DFT-PBEsol run on Sc3ZnAl2 [P4/mmm], -3% biaxial strain in the (110) plane finished: density of electronic states g(E) within roughly 0.2 eV on either side of the Fermi level = 0.565 states/eV per atom, energy relative to the unstrained structure = 21.92 meV per atom, mean biaxial stress (tension positive) = -6.702 GPa
r²SCAN-L run on SnGaAg2Sr [No. 107], on the lattice of SrAg2GaGe finished: density of electronic states g(E) within roughly 0.2 eV on either side of the Fermi level = 0.397 states/eV per atom